Computed values

| Crystal | Symmetry | Functional | Unit cell volume (hexagonal axes) [Å³] | Number of formula units Z |
|---|---|---|---|---|
| Nb2O3(SO4)2 | R32 | r2SCAN+rVV10 | 581.4 | 3 |